Within DFT (LDA), a sheet of CrPS3Te [C2/m] (1 layer) is found to have a surface ionization potential (IP) of 5.71 eV.
Within PET-MAD-S 1.6 (machine-learned potential), ordered In0.75Al0.25P [R3m, #160] is found to have a heat of formation of -0.44 eV atom⁻¹.
Within revTPSS, ordered Zr0.25Ti0.75Si0.75Ge0.25 [Pm, #6] is found to have a near-Fermi-level density of states (DOS, window half-width ≈ 0.2 eV) of 0.377 states/eV per atom.
C16H13BN2 [P2_1, #4] was studied in r2SCAN+rVV10, where its C 2p electron count per atom (filled states) equals 2.8, its occupied C 2p band center relative to the valence band maximum equals -5.60 eV, its H 1s electron count per atom (filled states) equals 0.7, its occupied H 1s band center relative to the valence band maximum equals -6.91 eV, its B 2p electron count per atom (filled states) equals 1.6 and its occupied B 2p band center relative to the valence band maximum equals -5.78 eV.
ordered CaS0.8Se0.2 [C2/m, #12] was studied in PET-OMat-S (machine-learned potential) (remark: without LO-TO splitting), where its ω_max(Γ) equals 265 cm⁻¹.
FeAsO4 [Imma, #74] was studied in r2SCAN+U, where its shear modulus G equals 52 GPa and its elastic modulus equals 132 GPa.
MgCl2(0001) (P-3m1) deposited on AlInP2(100) (P-4m2) [zincblende (110)] was studied in r2SCAN+rVV10 with HSE06 band edges, where its VBO (MgCl2 relative to AlInP2) equals -3.29 eV and its CBO (MgCl2 relative to AlInP2) equals 1.53 eV.
Li4Ca(BO3)2 [Pnnm] was studied in r2SCAN with HSE06 band edges (remark: only lower bounds), where its p-type pinning level above the valence band edge equals 1.11 eV and its n-type Fermi-level limit below the conduction band edge equals 1.14 eV.
The (101) face of potassium tantalum nitride (KTaN2) [I-42d, #122] was studied in DFT (r2SCAN), where its surface ionization potential (IP) equals 3.31 eV.
Within r2SCAN+rVV10, Hf2Si(211) (I4/mcm) grown on MoTe2(0001) (P6_3/mmc) (remark: this method failed a lab check: work of separation) is found to have a separation work of 0.99 J m⁻².
Within hybrid DFT (HSE06), the (010) face of iron rhodium sulfide (FeRhS4) [P2_1/c, #14] (film thickness 5.5 Å) is found to have a computed bandgap of 0.00 eV.
ZnGaAlSe3Te [P1, #1] was studied in DFT (PBEsol), where its average electron effective mass equals 0.15 m₀.
Within hybrid DFT (HSE06), NbWMo4 [Cmmm] is found to have a near-Fermi-level density of states (DOS, window half-width ≈ 0.2 eV) of 0.410 states/eV per atom, a G_Hill of 133.6 GPa, a VRH Young's modulus of 345.8 GPa, an isotropic Poisson ratio (VRH) of 0.294, a longitudinal sound velocity vl (polycrystalline) of 6.290 km s⁻¹ and a transverse sound velocity vt of the polycrystalline aggregate of 3.400 km s⁻¹.
Within DFT (PBEsol), NiPtAg4Cu10 intermetallic [Pm, #6] (uniaxial strain ∥ [001]: +3%) is found to have a volume per atom of 13.2 Å³/atom.
Within the study of a defect in HSE06 (with r2SCAN's lattice and size correction), F_O in Ca2PO3N [Pnma, #62] is found to have an acceptor transition level of the defect above the valence band maximum (HSE06) of 3.12 eV, a min(ET − EV, EC − ET) for the deepest defect level in HSE06 of 2.33 eV and an EC − ED for F (HSE06) of 2.33 eV.
La2Pt3Al4Ge [P-4m2] was studied in DFT (r2SCAN), where its mass per unit volume equals 8.79 g/cm³.